PbReO4Cl in Pmn21
functional: HSE06+D3
unit cell volume: 236.9 Å³
number of atoms in the cell: 14

Cd2ZnTe3 in Cc
functional: r2SCAN+rVV10
unit cell volume (Z = 4): 774.5 Å³
volume per atom: 32.27 Å³

TiWCo4 in F-43m, No. 216
functional: GGA-PBE
unit cell volume (Z = 4): 289.9 Å³

MoWGe4 in Cmmm, No. 65
functional: PET-OMAD-S (machine-learned potential)
unit cell volume: 178.2 Å³
number of atoms in the cell: 12
volume per atom: 14.85 Å³

InBNAs in R3m, No. 160
functional: LDA
unit cell volume (hexagonal axes, 12 atoms): 156.6 Å³

Ta2SnS6 in C2/m
functional: PBE+D3(BJ)
unit cell volume (Z = 2): 357.0 Å³

Ca5CAs2 in P21/c
functional: r2SCAN+rVV10
unit cell volume: 1211 Å³
number of atoms in the cell: 48

V2GeSi3 in C2
functional: r²SCAN
unit cell volume: 156.0 Å³
number of formula units Z: 2

InGaAl2B2Sb6 in Cm, No. 8
functional: PET-OMat-S (machine-learned potential)
unit cell volume: 650.8 Å³
number of formula units Z: 2
volume per atom: 27.12 Å³

Co3NiSi4 in P21, No. 4
functional: MACE-MPA-0 (machine-learned potential)
unit cell volume: 173.2 Å³
number of atoms in the cell: 16
volume per atom: 10.83 Å³

GeSiAs2O in Cc
functional: MACE-MPA-0 (machine-learned potential)
unit cell volume (20 atoms): 436.6 Å³

InAl2P2Bi in I-4m2, No. 119
functional: r²SCAN
unit cell volume: 307.5 Å³
number of formula units Z: 2

CrSi2B2 in Pnnm
functional: GGA-PBE
unit cell volume (10 atoms): 105.8 Å³
volume per atom: 10.58 Å³

CsI3 in Pnma, No. 62
functional: PET-OMAD-S (machine-learned potential)
unit cell volume: 739.3 Å³
number of atoms in the cell: 16

Ru2VO5 in Cmcm, No. 63
functional: r2SCAN+U
unit cell volume (32 atoms): 375.0 Å³
volume per atom: 11.72 Å³

PtNiTe2 in P-3m1, No. 164
functional: GGA-PBE
unit cell volume: 81.75 Å³
number of formula units Z: 1

InGaN2 in R3m, No. 160
functional: HSE06
unit cell volume (hexagonal axes): 160.7 Å³
number of atoms in the cell: 12

Re4CoOs3 in Amm2, No. 38
functional: r²SCAN
unit cell volume: 222.2 Å³
number of atoms in the cell: 16
volume per atom: 13.89 Å³

In2GaAlN4 in Cm
functional: MACE-MPA-0 (machine-learned potential)
unit cell volume (16 atoms): 213.2 Å³
volume per atom: 13.32 Å³

NiGaAs in F-43m
functional: LDA
unit cell volume (Z = 4): 177.4 Å³

MgTiAg4 in Cmmm, No. 65
functional: GGA-PBEsol
unit cell volume (12 atoms): 200.4 Å³

Cu2SiSe3 in P31, No. 144
functional: HSE06
unit cell volume: 757.4 Å³
number of atoms in the cell: 36
volume per atom: 21.04 Å³

AgGa2As in Pm
functional: r2SCAN+rVV10
unit cell volume: 1588 Å³
number of atoms in the cell: 80

ScAgTe2 in P-421m, No. 113
functional: GGA-PBEsol
unit cell volume: 203.4 Å³
number of formula units Z: 2
volume per atom: 25.43 Å³

AlIn3O4 in Amm2, No. 38
functional: GGA-PBEsol
unit cell volume: 267.6 Å³
number of atoms in the cell: 16

Fe3Pd in Cmmm
functional: GGA-PBEsol
unit cell volume (Z = 2): 98.34 Å³

TlMnFeS3 in C2221
functional: r²SCAN
unit cell volume: 564.0 Å³
number of formula units Z: 4

Al2O3 in P63/mmc, No. 194
functional: LDA+U
unit cell volume: 89.05 Å³
number of atoms in the cell: 10

Cd4S2SeTe in P4mm
functional: r²SCAN
unit cell volume: 186.5 Å³
number of formula units Z: 1

AuGa2Cl8 in C2/m, No. 12
functional: r2SCAN+rVV10
unit cell volume (22 atoms): 588.9 Å³

MgZnO2 in Cm, No. 8
functional: SevenNet-0 (machine-learned potential)
unit cell volume: 394.1 Å³
number of atoms in the cell: 32

Nd2Ti3O8I2 in Pbcn, No. 60
functional: GGA-PBEsol
unit cell volume (60 atoms): 979.8 Å³